{"compound": "Eu3InO", "space_group": "Pm-3m", "method": "a learned potential, at 300 K with vibrations, on a structure that the potential relaxed and DFT didn't", "V(300 K) from an ML potential including phonons [A^3/atom]": 26.67}